DFT results

We ran DFT (r2SCAN) on SrRuTeO6 in P312 (-2.4% uniaxial strain along [0001]) (remark: without LO-TO splitting) and found that its highest Γ-point phonon frequency is 679 1/cm.

When Pt4Ag6LiAu in I4/mmm is calculated with MACE-MPA-0 (machine-learned potential) (remark: without LO-TO splitting), the highest Γ-point phonon frequency is 301 1/cm.

We ran SevenNet-l3i5 (machine-learned potential) on C1 In1 La1 N2 O2 in P3m1 (remark: without LO-TO splitting) and found that its highest Γ-point phonon frequency is 2096 1/cm.

When scandium gallium zinc oxide (ScGaZnO₄) in R3m (at the lattice parameters of InGaZnO₄) is calculated with DFT (r2SCAN) (remark: without LO-TO splitting), the highest Γ-point phonon frequency is 636 1/cm.

We ran DFT (PBEsol) on Ge2 Si2 Ta1 Ti1 in Amm2 (remark: without LO-TO splitting) and found that its highest Γ-point phonon frequency is 308 1/cm.

We ran SevenNet-0 (machine-learned potential) on RuCuAl intermetallic in P4/nmm (at the lattice parameters of FeCuAl) (remark: without LO-TO splitting) and found that its highest Γ-point phonon frequency is 405 1/cm.

We ran DFT (r2SCAN) on Ba1 Mg1 O7 Si2 Sr1 in P2₁ (remark: without LO-TO splitting) and found that its highest Γ-point phonon frequency is 995 1/cm.

We ran r2SCAN+U on barium iron zirconium oxide (Ba₃Fe₂ZrO₈) in P3̄m1 (remark: has imaginary modes; without LO-TO splitting) and found that its highest Γ-point phonon frequency is 792 1/cm.